First-principles data

In4 Ni1 Sr1 (space group Cmcm, #63); r²SCAN; magnetic moment: 0.00 μB per formula unit
Ho1 Sb1 Zr1 (space group I4/mmm, #139); r2SCAN+rVV10 (remark: 4f moments left out); total magnetic moment per formula unit: 0.00 μB
Fe3Ge (space group Fm-3m); PBE; total magnetic moment per formula unit: 5.43 μB
Ba1 Co1 Pu1 Se3 (space group Cmcm, #63); r2SCAN+rVV10; magnetic moment: 3.0 μB/formula unit
C2 Hf1 Ta1 (space group P4/mmm, #123); r²SCAN; total spin moment: 0.00 μB per formula unit
K2 Se3 V1 (space group P-1, #2); r2SCAN+rVV10; net moment: 0.00 μB/formula unit
B4 Ce1 (space group P4/mbm, #127); r2SCAN-L; magnetic moment: 0.00 μB/formula unit
Ir1 Ni1 O4 (space group Cmmm, #65); r²SCAN (remark: other calculations of this phase find no net moment); total spin moment: 1.47 μB/formula unit
C2 Cr1 La2 (space group C2/m, #12); r²SCAN; net magnetic moment: 0.00 μB/formula unit
La9Ni5O19 (space group Fmm2); r²SCAN (remark: the magnetic order is undecided); magnetic moment: 1.00 μB per formula unit
Co2Cu (space group I4/mcm); PBE (remark: another spin order may be lower); total spin moment: 3.33 μB per formula unit
Al1 Co1 Rh1 (space group P3m1, #156); r²SCAN (remark: another spin order may be lower); net moment: 2.34 μB/formula unit
Bi1 Mn1 (space group P4/mmm, #123); r²SCAN; net magnetic moment per formula unit: 0.00 μB
Mg1 Ni3 P2 (space group C2/m, #12); r²SCAN; total spin moment per formula unit: 0.00 μB
I12 Na1 Ru1 Sc6 (space group P1, #1); r2SCAN+rVV10; net moment per formula unit: 3.0 μB
Ca1 La1 Ni1 (space group Cmcm, #63); r²SCAN; total spin moment per formula unit: 0.00 μB
CdNiF6 (space group R-3); r²SCAN; net moment per formula unit: 0.00 μB
Cd1 Mg4 Se5 (space group Cmc2_1, #36); r²SCAN; total spin moment: 0.00 μB per formula unit
C15 TaCo2 (space group Fd-3m); PBEsol; magnetic moment: 0.68 μB per formula unit
Na1 O3 Te1 (space group R3, #146); r²SCAN; total spin moment per formula unit: 0.00 μB
Mo1 Re1 S4 (space group P-6m2, #187); rev-vdW-DF2; net moment: 0.29 μB/formula unit
Co5 Ru4 (space group I4/mmm, #139); r²SCAN (remark: another spin order may be lower); magnetic moment: 12.25 μB/formula unit
Bi2 Co1 Ir1 Zr2 (space group P-4m2, #115); r2SCAN+rVV10; total magnetic moment per formula unit: 0.00 μB
Cu3 Na5 O6 (space group C2, #5); r²SCAN; total magnetic moment per formula unit: 0.00 μB